First-principles data

Cd8Se3STe4 in P3m1; PBEsol; unit-cell volume: 492.2 Å³; number of atoms in the cell: 16
CsCl-type CoSi in Pm-3m; CHGNet 0.3.0 (machine-learned potential); volume of the unit cell: 20.84 Å³; number of formula units Z: 1; volume per atom: 10.42 Å³
CdF2·2H2O in C2221; r2SCAN+D4; unit cell volume: 327.6 Å³; number of formula units Z: 4
Na2CuFeO4 in C2/m; PBE+U; unit cell volume: 345.9 Å³; number of atoms in the cell: 32
InPS in P21/m; LDA; unit-cell volume: 116.2 Å³; number of atoms in the cell: 6
ScAl3O6 in R3; PBEsol; unit cell volume (hexagonal axes): 276.9 Å³; number of atoms in the cell: 30
Ag2HgGeSe4 in P1; r2SCAN+rVV10; unit-cell volume: 202.6 Å³; number of formula units Z: 1
Ta2O2Cl5 in C2/m; r2SCAN+rVV10; volume of the unit cell: 772.6 Å³; number of atoms in the cell: 36
MgSc2Hf in P4/mmm; HSE06; volume of the conventional unit cell (Z = 1): 94.57 Å³
Rb2PbClF6 in Fm-3m; r2SCAN; conventional cell volume: 869.3 Å³; number of atoms in the cell: 40; volume per atom: 21.73 Å³
Hg2Sn2S3Te in Pmmm; PET-OMat-S (machine-learned potential); unit cell volume: 202.5 Å³; number of formula units Z: 1; volume per atom: 25.31 Å³
LaTaN2O in Pbcm; HSE06; unit cell volume: 261.6 Å³; number of atoms in the cell: 20